First-principles data

4H-barium germanate (P6_3/mmc)
functional: DFT-r2SCAN
volume of the unit cell (20 atoms): 256.8 Å³